{"compound": "SbO(PO4)", "space_group": "P2_12_12_1", "method": "r2SCAN", "hydrostatic bulk modulus [GPa]": 76.9}